junction between Al0.1875Ga0.8125N and In0.25Al0.75N (substrate: GaN(0001)) by HSE06 + spin-orbit coupling -> calculated band gap of Al0.1875Ga0.8125N 3.572 eV, calculated band gap of In0.25Al0.75N 3.569 eV